DFT results

RhPt8 (I4/mmm) was studied in r²SCAN, where its unit-cell volume (Z = 2) equals 272.1 Å³. rhombohedral BaBiO3 (R-3) was studied in HSE, where its unit-cell volume (hexagonal axes, 30 atoms) equals 493.0 Å³ and its volume per atom equals 16.43 Å³. BaAg4O3 (P4/mmm) was studied in r²SCAN, where its unit-cell volume equals 1047 Å³, its number of atoms in the cell equals 64 and its volume per atom equals 16.36 Å³. Nb4HgAlC2 (P-6m2) was studied in r²SCAN, where its unit-cell volume (8 atoms) equals 121.7 Å³ and its volume per atom equals 15.21 Å³.